DFT results

| Crystal | Theory | Valence offset (film less substrate) [eV] | Conduction offset (film less substrate) [eV] |
|---|---|---|---|
| NaF(100) [Fm-3m]/InNbO4(010) [P2/c] interface | r²SCAN+rVV10 with HSE06 band edges | -2.12 | 1.84 |